Calculated properties

Formula; Symmetry; Theory; Remark; net magnetic moment [μB per formula unit]
BiInSe; Pnma, #62; r2SCAN+rVV10; -; 0.00
PbMg8Cd23Se32; P-42m; HSEsol; -; 0.00
MnGa2MoO6; C2/c, #15; r2SCAN+U; -; 0.00
Sr2CoCu; R3m, #160; DFT (PBEsol); -; 0.24
BeAlBO4; R3, #146; PBE0; -; 0.00
Ni9Ge; P4/mmm, #123; r2SCAN meta-GGA; the magnetic order is undecided; 4.68
Zr4Be2Si2C7; P-3m1, #164; r2SCAN meta-GGA; -; 0.00
RbLuSe2; P63/mmc, #194; r2SCAN+rVV10; -; 0.00
Co2AlRh3S8; R3m, #160; r2SCAN+rVV10; the magnetic order is undecided; 0.00
Ir4Si3As; Cmc21, #36; r2SCAN meta-GGA; -; 0.00
Ti3NbCo2; Fmm2, #42; DFT (PBE); -; 0.00
AgTaMoS4; Cmcm, #63; r2SCAN meta-GGA; -; 0.00
Ni13ZnGe8; P3121, #152; r2SCAN meta-GGA; -; 0.00
defect pyrochlore potassium tantalum oxide; -; DFT (PBE); -; 0.00
Ca3MgCrO6; C2/c; PBE+U; another spin order may be lower; 2.00
Fr2MoCuI6; Fm-3m, #225; PBEsol+SOC; not the ground state; 2.99
IrMnCoSi; F-43m, #216; r2SCAN meta-GGA; -; 5.0
Sb2Te2S; R-3m, #166; r2SCAN+rVV10; -; 0.00
UPS; I4/mmm, #139; PBEsol+SOC; doubtful; 0.86
Fe2Ni; Fd-3m, #227; HSE06 hybrid DFT; another spin order may be lower; 6.55
La3AlSe6; Cmc21, #36; HSE06 hybrid DFT; -; 0.00
Ge2S3F2; C2221, #20; r2SCAN+rVV10; -; 0.00
Ca2Rh3O7; C2/m, #12; r2SCAN meta-GGA; the magnetic order is undecided; 1.00
Li2SrSiTe4; I-42m, #121; r2SCAN+rVV10; -; 0.00